Formula, Symmetry, Theory, Spectral position of the reflectivity minimum [nm], Reflectance at the dip [%]
SrZn2Ge2, P4/nmm, r2SCAN, 710, 42